## Rb2BaO2 (rubidium barium oxide) [Pbcn, #60]
PBE0 results
calculated minimum direct band gap: 3.29 eV
bandgap calculated with spin–orbit coupling (SOC): 3.28 eV
density ρ: 4.36 g cm⁻³
energy relative to the most stable decomposition products: 25 meV atom⁻¹